DFT results

DFT (r2SCAN) run on epsilon-Ag3Sn, +1.5% strain along [010], no Poisson relaxation finished: average nearest-neighbour interatomic distance = 2.962 Å, minimum first-shell coordination distance d_min of Ag = 2.952 Å, longest center-to-vertex distance in the Ag coordination polyhedron = 3.057 Å
HSE06+D3 run on HP1-silicon(IV) sulfide, strained +2.4% in shear between [010] and [100] finished: average nearest-neighbour interatomic distance = 2.123 Å, minimum first-shell coordination distance d_min of Si = 2.120 Å, longest center-to-vertex distance in the Si coordination polyhedron = 2.132 Å